First-principles data

Formula, Space group, Method, Plasma frequency [eV], Rms Fermi velocity [×10⁵ m/s], Resistivity times mean free path [×10⁻¹⁶ Ω m²], Lowest plasma frequency [eV], Highest plasma frequency [eV], Resistivity times mean free path along best axis [×10⁻¹⁶ Ω m²]
Sr3Pt8In, R3m, r2SCAN, 3.50, 5.04, 21.9, 3.28, 3.61, 20.1
AsGaOV, "P4/nmm, no. 129", r2SCAN, 3.53, 6.09, 29.8, 0.75, 4.30, 20.6
HfVAu4, P4/mmm, r2SCAN, 2.94, 4.04, 25.1, 1.71, 3.39, 19.5
Ca2YSc, P4mm, r2SCAN, 2.16, 2.57, 29.3, 1.40, 2.45, 23.0
CaGePd3, "P4mm, no. 99", r2SCAN, 4.42, 7.82, 20.8, 4.14, 4.93, 17.1
CCo2NiSc, "P4/mmm, no. 123", r2SCAN, 3.16, 3.65, 20.0, 3.00, 3.23, 17.9
Ge3Ir6SiY, "P-6m2, no. 187", r2SCAN, 2.73, 3.57, 26.8, 2.51, 3.14, 23.6
Pb3Pd5, "C2/c, no. 15", r2SCAN, 3.37, 3.80, 18.1, 3.21, 3.49, 17.3
Tl2UZr2Se6, C2/m, r2SCAN+rVV10, 1.84, 3.09, 48.1, 0.65, 2.33, 30.3
Ag2Mg3Zn, "Cmmm, no. 65", r2SCAN, 7.74, 12.4, 10.5, 7.58, 8.03, 9.85
CoHfZn3, "P21/m, no. 11", r2SCAN, 3.40, 4.29, 20.1, 2.94, 3.69, 16.7
Hf5Ir3Y2, "Cmc21, no. 36", r2SCAN, 1.92, 1.94, 27.6, 1.35, 2.42, 17.9
Ba3Mn2O6, "I4/mmm, no. 139", r2SCAN+U, 1.22, 2.32, 94.0, 0.01, 1.50, 62.7
AgPd2Sb2, "C2/m, no. 12", r2SCAN, 4.93, 7.48, 16.3, 4.15, 5.43, 14.3
Br8Co2CsPb, "R-3, no. 148", r2SCAN+U+rVV10, 0.59, 0.83, 126, 0.38, 0.67, 101
Mg3Sr6Zn, "P21/m, no. 11", r2SCAN, 1.81, 2.26, 37.7, 1.69, 1.95, 33.1